Simulation summary

BaCo6Ga12 (R-3m) by DFT-r2SCAN => Bader volume averaged over Ba sites 25.3 Å³, Bader volume averaged over Co sites 14.1 Å³, Bader volume averaged over Ga sites 15.3 Å³
BaSr8 (C2/m) by DFT-r2SCAN => Bader volume averaged over Ba sites 53.1 Å³, Bader volume averaged over Sr sites 57.1 Å³
Ba2GeIr (R3m) by r2SCAN+rVV10 => Bader volume averaged over Ba sites 47.0 Å³, Bader volume averaged over Ir sites 29.9 Å³, Bader volume averaged over Ge sites 22.0 Å³
CaCs2S4Th (P2/m) by r2SCAN+rVV10 => Bader volume averaged over Cs sites 36.5 Å³, Bader volume averaged over Ca sites 13.8 Å³, Bader volume averaged over Th sites 21.2 Å³, Bader volume averaged over S sites 34.1 Å³
Ge2InLiYb2 (Pnma) by DFT-r2SCAN => Bader volume averaged over Li sites 3.7 Å³, Bader volume averaged over Yb sites 18.0 Å³, Bader volume averaged over In sites 24.9 Å³, Bader volume averaged over Ge sites 32.4 Å³
C3Nb4S3Ti2 (C2/c) by DFT-r2SCAN => Bader volume averaged over Ti sites 8.8 Å³, Bader volume averaged over Nb sites 12.2 Å³, Bader volume averaged over C sites 12.2 Å³, Bader volume averaged over S sites 19.2 Å³
Cs2HfO12W3 (C2) by DFT-r2SCAN => Bader volume averaged over Cs sites 37.1 Å³, Bader volume averaged over Hf sites 9.9 Å³, Bader volume averaged over W sites 8.9 Å³, Bader volume averaged over O sites 14.7 Å³
HfKNaS3 (C2/m) by DFT-r2SCAN => Bader volume averaged over K sites 19.7 Å³, Bader volume averaged over Na sites 9.6 Å³, Bader volume averaged over Hf sites 12.5 Å³, Bader volume averaged over S sites 31.9 Å³
Ti8BiSb2 (C2/m) by DFT-r2SCAN => Bader volume averaged over Ti sites 14.8 Å³, Bader volume averaged over Bi sites 30.0 Å³, Bader volume averaged over Sb sites 29.5 Å³
CsScMo2O8 (P-3m1) by DFT-r2SCAN => Bader volume averaged over Cs sites 35.9 Å³, Bader volume averaged over Sc sites 8.4 Å³, Bader volume averaged over Mo sites 11.6 Å³, Bader volume averaged over O sites 18.9 Å³
magnesiotaaffeite-2N'2S (Al8BeMg3O16) by DFT-r2SCAN => Bader volume averaged over Mg sites 4.9 Å³, Bader volume averaged over Be sites 1.4 Å³, Bader volume averaged over Al sites 3.2 Å³, Bader volume averaged over O sites 13.4 Å³
AgAl4La5 (P4/mmm) by DFT-r2SCAN => Bader volume averaged over La sites 25.5 Å³, Bader volume averaged over Ag sites 30.3 Å³, Bader volume averaged over Al sites 29.9 Å³
C2Fe2Sc (Fddd) by DFT-r2SCAN => Bader volume averaged over Sc sites 10.2 Å³, Bader volume averaged over Fe sites 9.7 Å³, Bader volume averaged over C sites 10.9 Å³
NbS4W (Pm) by r2SCAN+rVV10 => Bader volume averaged over Nb sites 12.1 Å³, Bader volume averaged over W sites 13.3 Å³, Bader volume averaged over S sites 21.7 Å³
I12K2La6Os (P2_1/c) by r2SCAN+rVV10 => Bader volume averaged over K sites 25.2 Å³, Bader volume averaged over La sites 24.6 Å³, Bader volume averaged over Os sites 38.6 Å³, Bader volume averaged over I sites 53.3 Å³
PPdPr (P6_3/mmc) by DFT-r2SCAN => Bader volume averaged over Pr sites 19.6 Å³, Bader volume averaged over Pd sites 20.5 Å³, Bader volume averaged over P sites 21.7 Å³